compound & symmetry & functional & PBE0 band gap [eV] \\
\hline
orthorhombic K$_2$CoO$_3$ & Cmcm & PBE0 & 3.18 \\